optPBE-vdW run on tetragonal BiLuYO2 (I4mm) finished: DOS near EF (about ±0.2 eV) = 0.124 states/eV per atom
r2SCAN meta-GGA run on (101)-oriented tetragonal IrRuO4 surface (I41md), half a layer of Ru termination above O and RuO2 finished: work function φ = 4.85 eV
r²SCAN+rVV10 shifted to the HSE06 gap run on monoclinic C12H8MnN2O4 (C2/c) finished: b-axis refractive index at 589 nm = 1.63, RI at 589 nm (10° from the c axis) = 1.86, refractive index (589 nm, nearly ⊥ bc plane) = 1.95
HSE06 hybrid DFT run on monoclinic PtNb2Te6 (C2/m) finished: computed bandgap = 0.00 eV